formula & space group & case & theory & result \\
\hline
Sr₆Nb₇O₂₁(10-11) slab & R-3 & top layer SrO, then NbO₂ and O and, on the other side, top layer NbO₂, then SrO, NbO₂, SrO, NbO₂ and SrO & DFT (r2SCAN) & mean surface energy 1.45 J/m²; mean tensile surface stress averaged over directions 1.1 N/m \\
DyCu₄Au(111) slab & F-43m & top layer 3 Cu, then Au and, on the other side, top layer Dy, then Cu & DFT (r2SCAN) & mean surface energy 1.53 J/m²; mean tensile surface stress averaged over directions 1.8 N/m \\
Bi8Te9 & R-3m & (0001) surface, ending in Te over Bi, Te, Bi, Te, Te, Bi, Te, Bi, Te and Bi and, on the other side, ending in Te over Bi, Te, Bi, Te and Bi & r²SCAN+rVV10 & mean surface energy 0.16 J/m²; cleavage energy 19.5 meV/Å²; mean tensile surface stress averaged over directions 0.2 N/m \\
LaPt2Ge2 & P4/nmm & (001) surface, ending in La over Pt and, on the other side, ending in Ge over 2 Pt & DFT (r2SCAN) & mean surface energy 1.41 J/m²; mean tensile surface stress averaged over directions 0.5 N/m \\
polydymite (trinickel tetrasulfide) & - & (111)-oriented surface, top layer Ni, then Ni and 3 S and, on the other side, top layer Ni, then 3 S & DFT (r2SCAN) & mean surface energy 0.89 J/m²; mean tensile surface stress averaged over directions -0.4 N/m \\
yttrium molybdate (Y₂Mo₃O₁₂) & Pba2 & (001)-oriented surface, top layer O, then Mo and O and, on the other side, top layer O, then Mo and 2 O & DFT (r2SCAN) & mean surface energy 0.59 J/m²; filled surface states above valence top 0.35 eV; mean tensile surface stress averaged over directions 1.3 N/m \\
Sc₄MgPd₅(100) slab & P4/mmm & top layer Sc₄Mg, then 5 Pd and, on the other side, top layer 5 Pd, then Sc₄Mg & DFT (r2SCAN) & mean surface energy 1.72 J/m²; mean tensile surface stress averaged over directions 1.0 N/m \\
Ni₅Pt₆(1-12) slab & P1 & top layer Ni₅Pt₆, then Ni₅Pt₆ & DFT (r2SCAN) & mean surface energy 1.72 J/m²; mean tensile surface stress averaged over directions 3.2 N/m \\
Sc6Ir7Al16 & Fm-3m & (100) surface, ending in half a plane of Al over 4 Al and Sc and, on the other side, ending in half a plane of Al over Sc4Ir3 & DFT (r2SCAN) & mean surface energy 1.91 J/m²; mean tensile surface stress averaged over directions 1.8 N/m \\
ErAl2 & Fd-3m & (110) surface, ending in ErAl over Al and, on the other side, ending in Al over ErAl & DFT (r2SCAN) & mean surface energy 1.55 J/m²; mean tensile surface stress averaged over directions 0.9 N/m \\
C36 Laves phase HfZn₂(10-11) slab & - & top layer HfZn₂, then Zn and, on the other side, top layer Zn, then Hf & DFT (r2SCAN) & mean surface energy 1.76 J/m²; mean tensile surface stress averaged over directions 1.6 N/m \\
CaLaMg & P4/nmm & (101) surface, ending in 2 Mg over CaLa and, on the other side, ending in CaLa over CaLa & DFT (r2SCAN) & mean surface energy 0.74 J/m²; mean tensile surface stress averaged over directions 0.6 N/m \\
B2 PdIn(100) slab & - & top layer Pd, then In and, on the other side, top layer In, then Pd & DFT (r2SCAN) & mean surface energy 1.37 J/m²; mean tensile surface stress averaged over directions 1.1 N/m \\
Mg₂Au₃Al(130) slab & Cmmm & top layer Au, then Au and Mg₂Al and, on the other side, top layer Au, then Mg₂Al & DFT (r2SCAN) & mean surface energy 1.18 J/m²; mean tensile surface stress averaged over directions 1.1 N/m \\
Ir₂AuZn₃(010) slab & Cmmm & top layer AuZn, then Ir and, on the other side, top layer Ir, then Zn & DFT (r2SCAN) & mean surface energy 1.78 J/m²; mean tensile surface stress averaged over directions 3.0 N/m \\
Sr₂Pd₃CuSn₄(001) slab & P-4m2 & top layer a half layer of Sr, then Sn and, on the other side, top layer a half layer of Sr, then Pd & DFT (r2SCAN) & mean surface energy 1.00 J/m²; mean tensile surface stress averaged over directions -0.2 N/m \\